Simulation summary

DD-RSH-CAM with spin-orbit coupling run on CdBi2S4 (No. 227) finished: calculated smallest vertical gap relative to the band gap Eg, both from DD-RSH-CAM = 0.70 eV